Computed values

* Ba4CuZn4 (space group P42/nmc): r2SCAN+rVV10 total magnetic moment per atom 0.00 μ_B/atom
* RuCoPbO6 (space group P312), at 6 GPa: GGA-PBEsol total magnetic moment per atom 0.11 μ_B/atom
* Ca2SbI (space group R-3m): r2SCAN+rVV10 total magnetic moment per atom 0.00 μ_B/atom
* TlFeMo2O8 (space group P-3m1): r2SCAN+U total magnetic moment per atom 0.00 μ_B/atom
* RbK4Ba (space group P-3m1): r²SCAN (remark: the magnetic order is undecided) total magnetic moment per atom 0.04 μ_B/atom
* Y5Mo2O12 (space group C2/m), +3% uniaxial strain along [100], other dimensions held: r²SCAN total magnetic moment per atom 0.05 μ_B/atom
* Mn2IrCo2PdGa2 (space group P-4m2): r²SCAN total magnetic moment per atom 1.19 μ_B/atom
* LiNp2Cl11 (space group Ibam): r2SCAN+rVV10 total magnetic moment per atom 0.00 μ_B/atom
* Ti2Ta4Ge2C3N (space group R-3m): r²SCAN total magnetic moment per atom 0.00 μ_B/atom
* CrWMn2O8 (space group Amm2), 1 + 1 superlattice: HSE total magnetic moment per atom 0.83 μ_B/atom
* Nb2B3 (space group Cmcm): r²SCAN total magnetic moment per atom 0.00 μ_B/atom
* Nb2Se9 (space group P-1): r2SCAN+rVV10 total magnetic moment per atom 0.00 μ_B/atom